DFT results

FePt2Ni in Pmmm by DFT (PBEsol) => volume of the conventional unit cell (Z = 1) 52.44 Å³